IrIn2 (space group I4/mcm); optB88-vdW; unit cell volume (Z = 4): 249.3 Å³
AgTaS3 (space group Cmcm); DFT (r2SCAN); volume of the unit cell: 373.0 Å³; number of formula units Z: 4